DFT results

With r2SCAN meta-GGA, we obtain for La2AlGe2 (Immm) a unit cell volume (10 atoms) of 246.0 Å³.
With r2SCAN meta-GGA, we obtain for Cu2In (Cmcm) a volume of the conventional unit cell of 179.6 Å³ and a number of atoms in the cell of 12.
With r²SCAN+U, we obtain for PuVO4 (I4_1/a, no. 88) a unit cell volume (24 atoms) of 303.1 Å³.
With r²SCAN+U, we obtain for MnSnF4 (P-1, no. 2) a cell volume V (12 atoms) of 175.1 Å³.
With PET-OMat-S+D3(BJ) (machine-learned potential), we obtain for ordered In0.5Al0.5P (P3m1, no. 156) a conventional cell volume of 91.04 Å³ and a number of atoms in the cell of 4.
With DFT (PBEsol), we obtain for Zr6InSi (Pm-3, no. 200) a unit cell volume (Z = 1) of 164.4 Å³ and a volume per atom of 20.55 Å³.
Calculations on Ru6Ge2Si (P-6, no. 174) with SCAN yield a unit-cell volume of 124.2 Å³ and a number of atoms in the cell of 9.
Calculations on rock-salt CaSe (Fm-3m, no. 225) with SCAN+rVV10 yield a cell volume of 207.8 Å³, a number of atoms in the cell of 8 and a volume per atom of 25.97 Å³.
With r2SCAN meta-GGA, we obtain for BaCuSi (Pnma, no. 62) a cell volume of 316.9 Å³ and a number of atoms in the cell of 12.
With SevenNet-l3i5 (machine-learned potential), we obtain for YFe2 (P6_3/mmc, no. 194) a cell volume (Z = 4) of 196.0 Å³ and a volume per atom of 16.33 Å³.
With r2SCAN meta-GGA, we obtain for SrZrNi2 (P4/mmm, no. 123) a conventional cell volume of 78.99 Å³, a number of formula units Z of 1 and a volume per atom of 19.75 Å³.
Calculations on SrCaAl2O5 (Cm, no. 8) with HSE06 hybrid DFT yield a conventional cell volume (36 atoms) of 429.0 Å³.